- hexagonal AlTa$_{2}$TiB$_{4}$ [P6$_{3}$/mmc]: r2SCAN meta-GGA ΔH$_{f}$ -0.8 eV atom⁻¹
- rhombohedral Sc$_{2}$PS [R$\bar{3}$m]: DFT (PBEsol) ΔH$_{f}$ -1.8 eV atom⁻¹